C at the N position (C_N) in N3ScW (No. 11) (Wyck. 2e, frac. coords [0.63, 0.25, 0.11]) was studied in hybrid DFT (HSE06), where its (1-/0) CTL above the VBM equals 0.93 eV and its (1-/0) CTL below the CBM equals 1.66 eV.
A sheet of HfNb2Te6 (C2/m) (2 layers) was studied in vdW-DF3-opt1, where its DOS near EF (about ±0.2 eV) equals 0.665 states/eV per atom.
Within DFT (PBEsol), Cu2Hf (No. 191) ((0001) plane strained biaxially by +0.75%) is found to have a lowest zone-center optical phonon frequency (negative if imaginary) of 116.9 1/cm.
Within N12, MgCd2STe2 (P3m1) is found to have a lowest zone-center optical phonon frequency (negative if imaginary) of 28.79 1/cm.
Within r²SCAN+U, YCr4Cm3O12 (Pm) is found to have a formation energy per atom of -3.1 eV/atom.
Within DFT (r2SCAN), BaMg2NiZn (P4/mmm) is found to have a magnetic moment of 0.1 μB per atom.
Within DFT (r2SCAN), MnZn11Zr (No. 12) is found to have a magnetic moment of 0.0 μB per atom.
Within r²SCAN with HSE06 band edges, Ti at the Ta position (Ti_Ta) in AlO4Ta (No. 109) (optimal growth conditions for forming the defect) (remark: further charges may be stable) is found to have a defect formation energy at mid-gap of 0.16 eV.